Simulation summary

Ho3Ir [Pnma] by DFT (r2SCAN) => unit-cell volume 415.7 Å³, number of formula units Z 4
In₃CuSb₂Te₂ [P4̄m2] by HISS => unit-cell volume 258.4 Å³, number of formula units Z 1, volume per atom 32.30 Å³
tetragonal lanthanum carbide [I4/mmm] by DFT (PBE) => unit-cell volume (Z = 2) 102.7 Å³
Co₅Ge₃ [P6₃/mcm] by PET-OMat-S (machine-learned potential) => unit-cell volume 200.8 Å³, number of atoms in the cell 16, volume per atom 12.55 Å³
C₂BrNO [P1̄] by DFT (LDA) => unit-cell volume 168.5 Å³, number of formula units Z 2
NiBa₃O₄F [I4/mcm] by PBE+U => unit-cell volume 620.3 Å³, number of atoms in the cell 36
Sr₄SbBiO [I4mm] by hybrid DFT (HSE06) => unit-cell volume (Z = 2) 439.4 Å³
Pb₃Ge₃Si₂ [R3m] by DFT (r2SCAN) => unit-cell volume (hexagonal axes) 662.3 Å³, number of atoms in the cell 24
spinel tin(IV) nitride by DFT (r2SCAN) => unit-cell volume (56 atoms) 738.0 Å³
Zn₄Au₇Pt [P1̄] by DFT (r2SCAN) => unit-cell volume 205.4 Å³, number of formula units Z 1
rubidium hexafluorohafnate(IV) (Rb₂HfF₆) [I4/m] by PBE0 => unit-cell volume 423.0 Å³, number of atoms in the cell 18
In₂Lu₂S [R3̄m] by DFT (PBEsol) => unit-cell volume (hexagonal axes) 355.5 Å³, number of atoms in the cell 15
Al4NP2Sb [P-4m2] by PET-OMAD-S (machine-learned potential) => unit-cell volume 151.5 Å³, number of atoms in the cell 8
VMgCuO₄ [Cmcm] by DFT (r2SCAN) => unit-cell volume 306.9 Å³, number of atoms in the cell 28
Ni₄Ta [I4/m] by DFT (r2SCAN) => unit-cell volume (10 atoms) 117.5 Å³
GaCaSrSbO₆ [I4̄] by MACE-MPA-0 (machine-learned potential) => unit-cell volume 247.1 Å³, number of formula units Z 2, volume per atom 12.35 Å³
carbon (C) [C2/m] by DFT (PBEsol) => unit-cell volume (12 atoms) 72.73 Å³, volume per atom 6.061 Å³
α-selenium(IV) oxide by r2SCAN+D3 => unit-cell volume (Z = 8) 351.8 Å³
Ir₅W [Cmmm] by DFT (r2SCAN) => unit-cell volume (Z = 2) 173.2 Å³
Rh₂YbSiP [I4mm] by DFT (r2SCAN) => unit-cell volume 156.9 Å³, number of formula units Z 2, volume per atom 15.69 Å³
InAu₈Ge₂ [C2/m] by DFT (r2SCAN) => unit-cell volume 403.3 Å³, number of atoms in the cell 22
WRu3Ge4 [R3] by DFT (r2SCAN) => unit-cell volume (hexagonal axes) 349.8 Å³, number of atoms in the cell 24
CoWGe [Pnma] by PET-OMat-S (machine-learned potential) => unit-cell volume (12 atoms) 161.4 Å³
manganese silicon nitride (MnSiN₂) [P4₁2₁2] by DFT (r2SCAN) => unit-cell volume (16 atoms) 176.2 Å³, volume per atom 11.01 Å³